DFT results

Yb2O2Te [P-3m1], at 3 GPa by DFT-HSE06 (remark: doubtful: two programs disagree under PBEsol; 4f levels left out) -> calculated band gap 1.0 eV
spinel Y2MgTe4 by DFT-HSE06 -> calculated band gap 1.3 eV
La3Bi2Te [P-3m1], (11-20) surface, 9.2 Å film by DFT-PBEsol -> calculated band gap 0.0 eV
Ag2HgSnS4 [Pmn2_1] by DFT-HSE06 -> calculated band gap 1.0 eV [expt.: band gap = 1.32 eV (wurtzite-stannite)]
ordered Sn0.25Ge0.125Si0.625 [P3m1], +1.6% biaxial strain in (0001), no Poisson relaxation by HISS+SOC (remark: doubtful) -> calculated band gap 0.3 eV
Sb2OF8 [P2/c] by DFT-HSE06 -> calculated band gap 4.7 eV
Rb2Cu3AcF12 [R-3m] by DFT-HSE06 -> calculated band gap 0.0 eV
Fe3Al [Fm-3m], under uniaxial strain of -1.2% in the [111] direction by HISS -> calculated band gap 0.0 eV [expt.: unstrained Fe3Al (Fm-3m): band gap = 0 eV (metallic, no gap)]
TiVGe2Si2 [F222] by optB88-vdW -> calculated band gap 0.0 eV
RaZnAm2S5 [I4/mcm] by DFT-r2SCAN -> calculated band gap 0.0 eV
cerussite (PbCO3) [Pnma] by PBE0 -> calculated band gap 5.6 eV [expt.: band gap = 4.4 eV]
Sr2Bi2O5 [Pnma] by r2SCAN0 -> calculated band gap 4.2 eV
Nb2Ti3C5 [C2/m], (100) surface, 8.9 Å film by r2SCAN+D3(BJ)-ATM -> calculated band gap 0.0 eV
BaZnBe2O4 [P-62c] by DFT-HSE06 -> calculated band gap 4.4 eV
TaMnRuSi [F-43m] by DFT-HSE06 -> calculated band gap 0.6 eV
SrZnFe(PO4)2 [P-1] by DFT-HSE06 -> calculated band gap 3.8 eV